{"compound": "Bi₂O₃ (bismuth(III) oxide)", "space_group": "No. 62", "method": "r2SCAN meta-GGA", "volume of the conventional unit cell [Å³]": 331.8, "number of formula units Z": 4}
{"compound": "argyrodite-type Ag₈S₆Si", "space_group": "No. 33", "method": "r2SCAN meta-GGA", "remark": "it relaxed far from the starting structure", "volume of the unit cell (Z = 4) [Å³]": 1189}
{"compound": "Ag₃CuNb₆", "space_group": "No. 38", "method": "HSE06 hybrid DFT", "cell volume V (Z = 2) [Å³]": 343.6, "volume per atom [Å³]": 17.18}
{"compound": "AgCaS₂", "space_group": "No. 123", "method": "TPSS", "cell volume V (4 atoms) [Å³]": 83.40}
{"compound": "rock salt barium monoxide", "method": "GGA-PBEsol", "cell volume V [Å³]": 165.4, "number of atoms in the cell": 8}
{"compound": "BaO₈Sr₃", "space_group": "No. 71", "method": "r²SCAN+D3(BJ)", "unit-cell volume [Å³]": 347.2, "number of atoms in the cell": 24}
{"compound": "OsC₄O₄Cl₂ (osmium tetracarbonyl dichloride)", "space_group": "No. 136", "method": "r²SCAN+rVV10", "cell volume V (22 atoms) [Å³]": 376.4}
{"compound": "BaO₆PbZr₂", "space_group": "No. 99", "method": "GGA-PBEsol", "cell volume V (Z = 1) [Å³]": 144.9}
{"compound": "MgTaAu6", "space_group": "P4/mmm", "method": "HSE06 hybrid DFT", "cell volume (Z = 1) [Å³]": 140.7}
{"compound": "HfO₆PbSr₂", "space_group": "No. 123", "method": "r2SCAN meta-GGA", "volume of the conventional unit cell (Z = 1) [Å³]": 145.0}
{"compound": "CHo₂O₂P₂", "space_group": "No. 12", "method": "SevenNet-l3i5 (machine-learned potential)", "unit-cell volume [Å³]": 255.8, "number of atoms in the cell": 14}
{"compound": "Se₂TeY₂", "space_group": "No. 71", "method": "r2SCAN meta-GGA", "conventional cell volume [Å³]": 322.4, "number of atoms in the cell": 10, "volume per atom [Å³]": 32.24}
{"compound": "La3P2S", "space_group": "P-3m1", "method": "r²SCAN+SOC", "conventional cell volume [Å³]": 163.0, "number of formula units Z": 1, "volume per atom [Å³]": 27.17}
{"compound": "Cd₄HgSe₅", "space_group": "No. 82", "method": "r2SCAN meta-GGA", "volume of the conventional unit cell (20 atoms) [Å³]": 579.7}
{"compound": "Sc4AgNi2Mg", "space_group": "R-3m", "method": "r²SCAN+rVV10", "unit-cell volume (hexagonal axes, 24 atoms) [Å³]": 433.9}
{"compound": "MnNbO₆Ra₂", "space_group": "No. 139", "method": "r²SCAN+U", "unit cell volume [Å³]": 282.8, "number of formula units Z": 2}
{"compound": "AlGaInSSe₂", "space_group": "No. 8", "method": "PBE+D3(BJ)", "unit cell volume (24 atoms) [Å³]": 598.7, "volume per atom [Å³]": 24.95}
{"compound": "BaO₆SnSrZr", "space_group": "No. 131", "method": "SevenNet-0+D3(BJ) (machine-learned potential)", "cell volume V [Å³]": 288.2, "number of formula units Z": 2}
{"compound": "wurtzite ZnSe", "space_group": "P63mc", "method": "GGA-PBE", "volume of the conventional unit cell [Å³]": 94.64, "number of formula units Z": 2, "volume per atom [Å³]": 23.66}
{"compound": "SnVOF5", "space_group": "C2/m", "method": "PBE+U", "unit-cell volume [Å³]": 442.2, "number of formula units Z": 4}
{"compound": "NiAs-type PtSn", "space_group": "P63/mmc", "method": "GGA-PBEsol", "unit cell volume [Å³]": 80.17, "number of atoms in the cell": 4}
{"compound": "CdN₂V₃", "space_group": "No. 194", "method": "r2SCAN meta-GGA", "unit cell volume [Å³]": 136.7, "number of atoms in the cell": 12}
{"compound": "CoHf₃RuSi₄", "space_group": "No. 8", "method": "GGA-PBEsol", "unit cell volume (18 atoms) [Å³]": 274.7, "volume per atom [Å³]": 15.26}
{"compound": "I₂La₂Pb", "space_group": "No. 164", "method": "rVV10", "conventional cell volume [Å³]": 205.7, "number of formula units Z": 1}